Simulation summary

Within HSE06, Sr2MnSi2O7 (P-421m) is found to have a unit cell volume of 343.0 Å³, a number of formula units Z of 2 and a volume per atom of 14.29 Å³.

LaPt2Ge (Cmcm) was studied in PBEsol, where its unit cell volume equals 322.0 Å³ and its number of formula units Z equals 4.

La3TiSb5 (P63/mcm) was studied in r2SCAN, where its unit cell volume (18 atoms) equals 505.6 Å³ and its volume per atom equals 28.09 Å³.

Within vdW-DF-cx, Y3Te2S (P-3m1) is found to have a unit cell volume of 154.0 Å³ and a number of formula units Z of 1.

Within r2SCAN, PbCr5S8 (C2/m) is found to have a unit cell volume of 527.0 Å³ and a number of formula units Z of 2.

AlIrO4 (Cmmm) was studied in r2SCAN, where its unit cell volume equals 118.2 Å³, its number of atoms in the cell equals 12 and its volume per atom equals 9.850 Å³.

Mn4Fe3Ni (I4/mmm) was studied in MACE-MPA-0 (machine-learned potential), where its unit cell volume (16 atoms) equals 185.7 Å³ and its volume per atom equals 11.60 Å³.

Within vdW-DF2, Zr2PdH2 (I4/mmm) is found to have a unit cell volume (10 atoms) of 139.3 Å³.

Within PET-MAD-S 1.6 (machine-learned potential), SrAlBi2 (P4/mmm) is found to have a unit cell volume (Z = 1) of 117.6 Å³.

Sr2CuAg (P4/mmm) was studied in MS2, where its unit cell volume equals 111.7 Å³, its number of atoms in the cell equals 4 and its volume per atom equals 27.93 Å³.

Within r2SCAN, Nb2PdBe3 (P63/mmc) is found to have a unit cell volume (12 atoms) of 150.8 Å³.

Within r2SCAN+rVV10, Cs3Tl2Cl5 (I4/m) is found to have a unit cell volume (Z = 4) of 1254 Å³.

Hf2BP (P63/mmc) was studied in r2SCAN, where its unit cell volume (8 atoms) equals 129.0 Å³ and its volume per atom equals 16.12 Å³.

Cs2CdAsH (P21/m) was studied in PBEsol, where its unit cell volume equals 332.1 Å³, its number of formula units Z equals 2 and its volume per atom equals 33.21 Å³.

Within PBE, In2CrGeO8 (Amm2) is found to have a unit cell volume of 334.6 Å³, a number of formula units Z of 2 and a volume per atom of 13.94 Å³.

Within MACE-MPA-0 (machine-learned potential), Fe3Co2Pd (P-3m1) is found to have a unit cell volume of 75.03 Å³, a number of formula units Z of 1 and a volume per atom of 12.50 Å³.

Within rev-vdW-DF2, Te (C2/c) is found to have a unit cell volume of 2370 Å³ and a number of atoms in the cell of 64.

Within PBEsol, NbO2 (Pbca) is found to have a unit cell volume (Z = 8) of 275.2 Å³.

Pb2ZrSnO6 (Fm-3m) was studied in PBEsol, where its unit cell volume equals 554.2 Å³ and its number of atoms in the cell equals 40.

Within PBEsol, ordered In0.8Ga0.2As (I-4) is found to have a unit cell volume of 540.7 Å³, a number of atoms in the cell of 20 and a volume per atom of 27.03 Å³.

CdBr2 (P63mc) was studied in HSE06+D3, where its unit cell volume equals 168.1 Å³ and its number of atoms in the cell equals 6.

Within r2SCAN, La2RuRh3Ge4 (P-4m2) is found to have a unit cell volume (10 atoms) of 187.0 Å³.

Within r2SCAN, NaYZrS4 (P2/m) is found to have a unit cell volume of 169.3 Å³ and a number of atoms in the cell of 7.

In2AlN3 (P63mc) was studied in SevenNet-0 (machine-learned potential), where its unit cell volume (Z = 2) equals 170.3 Å³.

Within PBEsol, Hf2MoC2N (I4mm) is found to have a unit cell volume (12 atoms) of 134.8 Å³ and a volume per atom of 11.23 Å³.

Sc2RhNi (P4/mmm) was studied in PBEsol, where its unit cell volume (Z = 1) equals 62.87 Å³ and its volume per atom equals 15.72 Å³.

K2ScInO4 (P-6m2) was studied in PBEsol, where its unit cell volume (Z = 2) equals 223.2 Å³ and its volume per atom equals 13.95 Å³.

Within PBEsol, GeSiN2O (P21) is found to have a unit cell volume of 129.0 Å³ and a number of formula units Z of 2.

Co9AgCu2 (P-1) was studied in MACE-MPA-0 (machine-learned potential), where its unit cell volume equals 140.6 Å³ and its number of atoms in the cell equals 12.

K2P2S6 (Immm) was studied in r2SCAN, where its unit cell volume (Z = 2) equals 530.4 Å³.

NaCl (P63/mmc) was studied in LDA, where its unit cell volume (Z = 2) equals 84.97 Å³ and its volume per atom equals 21.24 Å³.

Within r2SCAN, In2TiBr6 (P4/mnc) is found to have a unit cell volume (18 atoms) of 552.8 Å³.